Ge4Te3Se (P2/c) | r2SCAN+rVV10 | calculated minimum direct band gap with spin-orbit coupling: 0.35 eV